Calculated properties

Q: What does PBE give for CuBiTe2 [R3m]?
A: The volume of the unit cell (hexagonal axes) is 404.4 Å³, the number of atoms in the cell is 12 and the volume per atom is 33.70 Å³.

Task: estimate the PBEsol result for YSc2GaN4 [R3m].
Answer: unit-cell volume (hexagonal axes) 275.2 Å³ and number of atoms in the cell 24

Task: estimate the r2SCAN0 result for layered perovskite Sr2TiO4.
Answer: volume of the unit cell 187.0 Å³ and number of atoms in the cell 14

Task: estimate the r2SCAN result for KAlSeCl2 [Ima2].
Answer: unit cell volume (Z = 4) 599.4 Å³

Q: What does MS0 give for PbGe3C2 [P3m1]?
A: The unit cell volume (6 atoms) is 106.5 Å³.

Q: What does PBEsol give for NaSnSb [P4/nmm]?
A: The cell volume V is 194.1 Å³ and the number of formula units Z is 2.

Q: What does r2SCAN give for NpIn3 [Pm-3m]?
A: The volume of the unit cell (Z = 1) is 99.76 Å³.

Q: What does LDA give for Na2In2GeS6 [Cc]?
A: The unit cell volume is 1049 Å³ and the number of formula units Z is 4.